Calculated properties

compound & space group & method & remark & result \\
\hline
Zn2NCl & P3m1 & DFT (PBEsol) & - & unit-cell volume 65.94 Å³; number of formula units Z 1 \\
L12 Pt3Fe & Pm-3m & r2SCAN meta-GGA & not the ground state & unit-cell volume (Z = 1) 58.93 Å³ \\
2H-WTe2 & - & DFT-LDA & - & unit-cell volume 145.3 Å³; number of atoms in the cell 6 \\
Cd3ZnTe4 & P-43m & r2SCAN meta-GGA & - & unit-cell volume 267.8 Å³; number of formula units Z 1; volume per atom 33.47 Å³ \\